First-principles data

When CoFeZr₂ (P4/mmm, tetragonal) is calculated with r2SCAN+SOC, the orbital moment μL of Co for spins parallel to the c axis is 0.049 μB and the Co orbital moment for magnetization along the a axis is 0.050 μB.
We ran DFT (r2SCAN) on O₆RuSr₂Ta (Fm3̄m, cubic) and found that its 11 component of the elastic stiffness tensor in Voigt notation is 334 GPa, its 12 component of the elastic stiffness tensor in Voigt notation is 121 GPa and its 44 component of the elastic stiffness tensor in Voigt notation is 64.5 GPa.
When germanium(111) (Fd3̄m) covered by SrMg₂Sb₂(0001) (P3̄m1) is calculated with r2SCAN+rVV10, the work of separation per unit area is 1.11 J m⁻², the shortest distance across the interface is 2.68 Å and the interface dipole is -1.23 eV.
In the lab, Sn2S3 (Pnma) shows a band gap of 1.09 eV. We ran GW (G₀W₀@r2SCAN) on ottemannite Sn2S3 (Pnma) and found that its computed minimum direct band gap is 1.56 eV, its VBM quasiparticle weight Z is 0.76, its renormalisation factor Z at the conduction-band minimum is 0.78, its computed energy gap including spin-orbit interaction is 1.45 eV and its computed min. direct gap (incl. SOC) is 1.56 eV.
We ran r2SCAN+rVV10 on CePa₂Rb₃Te₆ (C2/m, monoclinic) and found that its computed E_CBM − E_VBM in the gapped spin channel is 2.00 eV.
When AuNi₃Zr₈ (C222, orthorhombic) is calculated with DFT (r2SCAN), the Bader volume averaged over Zr sites is 18.6 Å^3, the Bader volume averaged over Ni sites is 18.2 Å^3 and the Bader volume averaged over Au sites is 24.7 Å^3.
We ran GLLB-SC on MgSe₄Zn₃ (P4̄3m, cubic) and found that its hole effective mass (harmonic mean over directions) is 0.345 m_0.
We ran PBEsol+DMFT on the (010) facet of Al₆MoNb (C2/m, monoclinic) (3.9 Å film) and found that its largest lasting magnetic moment of any d shell in the paramagnetic regime is 0.285 μB, its maximum instantaneous local moment of a d shell is 1.776 μB and its m*/m_band is 1.102.
We ran DFT (r2SCAN) on GaScSn (Cmcm, orthorhombic) and found that its Sc 3d partial density of states at the Fermi level per eV per Sc atom is 0.81, its Ga 4s partial density of states at the Fermi level per eV per Ga atom is 0.053, its Ga 4p partial density of states at the Fermi level per eV per Ga atom is 0.35, its Sn 5s partial density of states at the Fermi level per eV per Sn atom is 0.027 and its Sn 5p partial density of states at the Fermi level per eV per Sn atom is 0.20.
We ran r2SCAN+rVV10 on disilicon dinitride oxide (100) (Cmc2₁) covered by indium nitride (101̄0) (P6₃mc) and found that its shortest distance across the interface is 1.70 Å.
When NiV2Se4 (C2/m) is calculated with DFT (r2SCAN), the Ni 3d partial density of states at the Fermi level per eV per Ni atom is 0.099, the V 3d partial density of states at the Fermi level per eV per V atom is 0.15 and the Se 4p partial density of states at the Fermi level per eV per Se atom is 0.035.
We ran r2SCAN+rVV10 and r2SCAN on ZnIn2Te2Se2 (P1) (remark: signs depend on the cell's orientation) and found that its piezoelectric tensor component e31 is -0.03 C/m2, its piezoelectric tensor component e32 is 0.03 C/m2, its piezoelectric tensor component e33 is 0.00 C/m2, its piezoelectric tensor component e34 is 0.00 C/m2, its piezoelectric tensor component e35 is -0.04 C/m2 and its piezoelectric tensor component e36 is 0.19 C/m2.